| Compound | Space group | Functional | Result |
|---|---|---|---|
| CdHg3STe3 | Amm2 | PBEsol | unit cell volume 514.3 Å³; number of formula units Z 2; volume per atom 32.14 Å³ |
| trigonal scandium indium nitride ScInN2 | No. 156 | LAK | unit cell volume 61.87 Å³; number of formula units Z 1; volume per atom 15.47 Å³ |
| orthorhombic intermetallic Ca2Zn5Al3 | No. 72 | r2SCAN | unit cell volume 766.0 Å³; number of formula units Z 4 |
| monoclinic silver cobalt vanadium sulfide Ag2CoV2S6 | No. 12 | r2SCAN | unit cell volume 850.1 Å³; number of atoms in the cell 44; volume per atom 19.32 Å³ |
| MgCdAlGa3O8 | R3m | PBEsol | unit cell volume (hexagonal axes) 452.3 Å³; number of formula units Z 3 |
| orthorhombic intermetallic PdSn2 | No. 64 | r2SCAN | unit cell volume 524.2 Å³; number of atoms in the cell 24 |
| orthorhombic BaGa2Se2Te2 | No. 66 | PET-MAD-S 1.6 (machine-learned potential) | unit cell volume 917.3 Å³; number of formula units Z 4 |
| WTiO4 | Pmn21 | vdW-DF-cx | unit cell volume 129.8 Å³; number of atoms in the cell 12; volume per atom 10.82 Å³ |
| BaTi4(PO4)6 | R-3 | HSE06 | unit cell volume (hexagonal axes, 105 atoms) 1395 Å³ |
| monoclinic ordered GaP0.75As0.25 | No. 8 | GFN1-xTB (tight binding) | unit cell volume 365.2 Å³; number of atoms in the cell 16 |
| tetragonal barium calcium antimonide Ba2CaSb2 | No. 122 | r²SCAN+rVV10 | unit cell volume 3174 Å³; number of atoms in the cell 80; volume per atom 39.68 Å³ |
| GaSi3 | Fm-3m | LDA | unit cell volume 240.4 Å³; number of formula units Z 4 |